Computed values

| Formula | Space group | Method | Unit-cell volume [Å³] | Number of atoms in the cell |
|---|---|---|---|---|
| AuBaAs | P6₃/mmc, no. 194 | GGA-PBEsol | 160.0 | 6 |